First-principles data

Q: What does r2SCAN meta-GGA give for CsRbSi2 in C2/c?
A: The magnetic moment per formula unit is 0.00 μB.

Task: estimate the r2SCAN meta-GGA result for NaNiSi3O8 in P-1.
Answer: magnetic moment per formula unit 0.00 μB

Q: What does r2SCANh give for Ga2Al2Sb3As in C2?
A: The magnetic moment per formula unit is 0.00 μB.

Q: What does r2SCAN meta-GGA give for Y2Nb2GeSi in P4mm?
A: The magnetic moment per formula unit is 1.36 μB.

Task: estimate the r2SCAN meta-GGA result for TmOs3B2 in P6/mmm (remark: 4f moments left out).
Answer: magnetic moment per formula unit 0.00 μB

Q: What does r2SCAN+rVV10 give for CdVO3Cl in Pnma?
A: The magnetic moment per formula unit is 0.00 μB.

Q: What does HSE06+D3 give for Bi4Te5S in P-6m2?
A: The magnetic moment per formula unit is 0.00 μB.

Q: What does r2SCAN+U+rVV10 give for CrO(OH) in P212121?
A: The magnetic moment per formula unit is 0.00 μB.

Q: What does r2SCAN meta-GGA give for Gd2Os3Ir in P63/mmc?
A: The magnetic moment per formula unit is 13.64 μB.

Q: What does DFT (PBE) give for Cs3AlBi2 in Ibam?
A: The magnetic moment per formula unit is 0.00 μB.

Q: What does r2SCAN+rVV10 give for La2TeI4 in C2/m?
A: The magnetic moment per formula unit is 0.00 μB.

Q: What does r2SCAN meta-GGA give for Ba8In2Ga in C2/m?
A: The magnetic moment per formula unit is 1.07 μB.